Calculated properties

r²SCAN predicts that AgCa2In8 (No. 123) has a unscreened plasma energy of free electrons of 6.00 eV, a least unscreened plasma energy over polarisations of 5.35 eV, a lowest plasmon of 11.39 eV, a plasmonic quality −ε1/ε2 at 633 nm of 1.3, a sunlight absorbed by an opaque piece of 20 % and a daylight through a 10 nm film of 20 %.
r²SCAN+U gives Fe2Ni3O12Y3 (No. 230) a volume of 12 Å³ per atom.
HSE06 gives the CN2Na2 (001) surface (No. 12) (top layer Na, then N, from the bulk band edges) a surface ionization energy of 4.0 eV.
r²SCAN+rVV10 predicts that Bi2GeSr5 (No. 62) has an energy above hull of 0.0 meV/atom, a cohesive energy of 3.34 eV/atom, a density of 5.27 g/cm³ and a formation energy with spin-orbit coupling of -0.969 eV/atom.
HSE06 predicts that ordered Sr2ZnSb0.5P1.5 (No. 8) has an energy of mixing from Sr2ZnSb2 and Sr2ZnP2 in the Ibam structure of 25.39 meV/atom.
r²SCAN predicts that AlFe2Zn (No. 65) has a net moment of 0.0 μB per atom.
MN12-SX predicts that ordered MgS0.5Se0.5 (No. 115) has a calculated smallest direct gap of 1.728 eV.
r²SCAN gives HoPdSn (No. 189) a bulk modulus of 106 GPa.
r²SCAN+rVV10 with HSE06 band edges predicts that Si on Ga's site in AgCd2GaSe4 (I-42m) (in the growth that favours it most) has a formation energy with Fermi level in mid gap of 0.31 eV.
r²SCAN gives CoMn2Mo (No. 225) a plasma frequency of 3.85 eV, a rms Fermi velocity of 4.19 ×10⁵ m/s, a resistivity times mean free path of 14.9 ×10⁻¹⁶ Ω m² and a spin polarisation of current of 52 %.
r²SCAN+rVV10 gives O13Sc2Se5 (No. 2) a mean electron mass of 4.60 electron masses.
r²SCAN gives CoSbS (Pbca) a bulk modulus of 122 GPa.